Calculated properties

Compound; Symmetry; Method; Result
CuMgMn₃O₈; Cm; r2SCAN+U and HSE06; "single-crystal elastic constant C44 66.3 GPa; single-crystal elastic constant C55 60.9 GPa; single-crystal elastic constant C66 46.2 GPa; single-crystal elastic constant C15 -18.4 GPa; single-crystal elastic constant C25 12.6 GPa; single-crystal elastic constant C35 18.8 GPa"
Pd2ZrSi; Cmcm; DFT-r2SCAN; "single-crystal elastic constant C44 64.9 GPa; single-crystal elastic constant C55 96.2 GPa; single-crystal elastic constant C66 63.9 GPa"
Lu₃AlO₆; R3̄; DFT-r2SCAN; "single-crystal elastic constant C11 312 GPa; single-crystal elastic constant C12 110 GPa; single-crystal elastic constant C13 130 GPa; single-crystal elastic constant C33 238 GPa; single-crystal elastic constant C44 75.5 GPa; single-crystal elastic constant C14 -8.3 GPa"
L21 Ni₂FeGa; -; DFT-r2SCAN; "single-crystal elastic constant C11 184 GPa; single-crystal elastic constant C12 186 GPa; single-crystal elastic constant C44 112 GPa"